First-principles data

* orthorhombic Ag3NaO2 in Ibam, No. 72: r2SCAN meta-GGA lattice vibrational entropy at 50 K 34.2 J/(mol K), lattice vibrational entropy at 100 K 79.8 J/(mol K), lattice vibrational entropy at 200 K 148.2 J/(mol K), lattice vibrational entropy at 298 K 198.0 J/(mol K), lattice vibrational entropy at 600 K 295.2 J/(mol K), lattice vibrational entropy at 1000 K 370.2 J/(mol K)
* orthorhombic Al3Fe4In in Pmmm, No. 47: PBEsol+DMFT Sommerfeld coefficient 54.224 mJ/(mol K²)